First-principles data

## Ca2CoGe2O7 (P-421m, no. 113)
PBE+U results
unit cell volume: 339.4 Å³
number of formula units Z: 2
volume per atom: 14.14 Å³

## RhCu3Pd2 (P4/mmm, no. 123)
PBEsol results
unit cell volume (Z = 1): 77.35 Å³
volume per atom: 12.89 Å³

## Ra4SrTe5 (R-3m)
PBEsol results
unit cell volume (hexagonal axes): 1308 Å³
number of atoms in the cell: 30

## ordered In0.5Al0.5Sb (R-3m, no. 166)
PBEsol results
unit cell volume (hexagonal axes, 12 atoms): 303.5 Å³

## PtIn (P6/mmm, no. 191)
r2SCAN+rVV10 results
unit cell volume: 121.6 Å³
number of formula units Z: 3

## AlB2N2P (I-4m2, no. 119)
LDA results
unit cell volume: 109.7 Å³
number of formula units Z: 2
volume per atom: 9.144 Å³

## Sr3NiRhO6 (R-3c, no. 167)
r2SCAN results
unit cell volume (hexagonal axes, Z = 6): 875.2 Å³

## SrNi5P2 (Immm)
r2SCAN results
unit cell volume (Z = 2): 216.8 Å³

## Cu2ScAlS3Se (P1, no. 1)
HSE06 results
unit cell volume: 165.7 Å³
number of atoms in the cell: 8
volume per atom: 20.71 Å³

## GaAl3P3Sb (P3m1, no. 156)
rev-vdW-DF2 results
unit cell volume: 183.5 Å³
number of formula units Z: 1

## LaZnGa3 (I4mm, no. 107)
HSE06 results
unit cell volume (Z = 2): 200.7 Å³

## Hf2ZnIn (P4/mmm, no. 123)
optB88-vdW results
unit cell volume (Z = 1): 78.76 Å³

## V4Au2CN (P-3m1)
PET-OMAD-S (machine-learned potential) results
unit cell volume: 95.96 Å³
number of formula units Z: 1

## PbThI6 (P-31c, no. 163)
r2SCAN+rVV10 results
unit cell volume (Z = 2): 727.8 Å³

## ordered MgS0.2Se0.8 (R3m, no. 160)
PET-OMat-S (machine-learned potential) results
unit cell volume (hexagonal axes): 785.1 Å³
number of atoms in the cell: 30

## RbAuF6 (R-3, no. 148)
r2SCAN results
unit cell volume (hexagonal axes, Z = 3): 380.2 Å³